Computed values

Task: estimate the phonons alone in r2SCAN, at 300 K result for Sc7ZrO4 (space group P1).
Answer: electron MFP at 300 K 3.7 nm